First-principles data

Mn2FeGa in P4/mmm by r2SCAN meta-GGA (remark: doubtful: it relaxed to a cell whose proportions differ from the given one's by over 8%) => unit-cell volume 53.60 Å³, number of formula units Z 1
gamma′-Ni3Ti by DFT (PBE) => unit-cell volume 46.99 Å³, number of atoms in the cell 4
rock salt zinc oxide in Fm-3m by PET-OMat-S (machine-learned potential) => unit-cell volume 81.78 Å³, number of atoms in the cell 8
La2IrPt3Ge4 in P-4m2 by r2SCAN meta-GGA => unit-cell volume (10 atoms) 191.9 Å³, volume per atom 19.19 Å³
WCa2N3 in P-1 by r2SCAN meta-GGA => unit-cell volume 183.1 Å³, number of formula units Z 2
MnFe3PtPd in Pmm2 by PET-OMat-S (machine-learned potential) => unit-cell volume (Z = 1) 76.32 Å³
Th3PbO7 in P2_1/m by r2SCAN meta-GGA => unit-cell volume (22 atoms) 350.2 Å³
AlZnAgO3 in P2_1/m by r2SCAN meta-GGA => unit-cell volume (48 atoms) 550.1 Å³
Ti2Ag in I4/mmm by AM05 => unit-cell volume (6 atoms) 99.60 Å³, volume per atom 16.60 Å³
InAuCa4 in C2/c by r2SCAN meta-GGA => unit-cell volume (Z = 4) 789.6 Å³, volume per atom 32.90 Å³
TiCaGe2O7 in C2 by HSE06 hybrid DFT => unit-cell volume (Z = 2) 272.7 Å³
In2AgNiCu in Cm by HISS+SOC => unit-cell volume 174.9 Å³, number of atoms in the cell 10
AlLuIn2S6 in R3 by DFT (PBEsol) => unit-cell volume (hexagonal axes) 627.9 Å³, number of formula units Z 3
CsAsN2 in Fd-3m by r2SCAN meta-GGA (remark: doubtful: two programs disagree under PBEsol) => unit-cell volume 535.5 Å³, number of formula units Z 8
La2CuP2O in C2/m by r2SCAN meta-GGA => unit-cell volume (24 atoms) 484.1 Å³
AlLu2ScO6 in C2/m by r2SCAN meta-GGA => unit-cell volume 221.2 Å³, number of formula units Z 2
Ti2CN in R-3m by DFT (PBEsol) => unit-cell volume (hexagonal axes, Z = 3) 115.0 Å³
InLaGe in P3m1 by r2SCAN meta-GGA => unit-cell volume (3 atoms) 81.81 Å³
Mo3W2Se10 in Cm by PET-OMAD-S+D3(BJ) (machine-learned potential) => unit-cell volume 560.3 Å³, number of formula units Z 2
PtNi2Te6 in C2/m by r²SCAN+rVV10 => unit-cell volume (Z = 2) 421.7 Å³, volume per atom 23.43 Å³
Ni6Sc2Y11 in Cm by r2SCAN meta-GGA => unit-cell volume 935.6 Å³, number of atoms in the cell 38, volume per atom 24.62 Å³
RhNiSr3 in R3m by r²SCAN+rVV10 => unit-cell volume (hexagonal axes) 525.0 Å³, number of atoms in the cell 15
PdAs2S4 in Pca2_1 by r²SCAN+rVV10 => unit-cell volume (28 atoms) 611.2 Å³
Al3VSc2 in R-3m by r2SCAN meta-GGA => unit-cell volume (hexagonal axes, 18 atoms) 327.2 Å³, volume per atom 18.18 Å³
rock salt indium arsenide in Fm-3m by r2SCAN meta-GGA => unit-cell volume (Z = 4) 183.9 Å³
SnCdNa2S4 in I-4 by r²SCAN+rVV10 => unit-cell volume (16 atoms) 412.6 Å³
CdSr2 in I4/mmm by r2SCAN meta-GGA => unit-cell volume (6 atoms) 242.3 Å³, volume per atom 40.39 Å³
MnPd2Co in I4/mmm by DFT (PBEsol) => unit-cell volume 106.8 Å³, number of formula units Z 2
AlZn11Ba in C2/m by r2SCAN meta-GGA => unit-cell volume (26 atoms) 435.0 Å³
Au13Pd3 in Amm2 by r2SCAN meta-GGA => unit-cell volume 544.0 Å³, number of atoms in the cell 32
layered LiCrO2 in R-3m by MACE-MPA-0 (machine-learned potential) (remark: not the ground state) => unit-cell volume (hexagonal axes) 111.1 Å³, number of formula units Z 3, volume per atom 9.255 Å³
τ-Al3Co20B6 by DFT (PBE) => unit-cell volume (116 atoms) 1139 Å³, volume per atom 9.820 Å³